Calculated properties

Q: What does r2SCANh give for chalcopyrite AgGaSe2?
A: The unit cell volume is 396.6 Å³ and the number of formula units Z is 4.

Task: estimate the DFT-PBEsol result for MgCdZn2O4 in Amm2, orthorhombic.
Answer: volume of the conventional unit cell (16 atoms) 215.4 Å³

Q: What does SevenNet-l3i5 (machine-learned potential) give for MgPb4Se5 in C2/m, monoclinic?
A: The unit cell volume (Z = 2) is 563.8 Å³.

Q: What does MS2 give for Nowotny–Juza LiZnP?
A: The unit cell volume (12 atoms) is 183.8 Å³.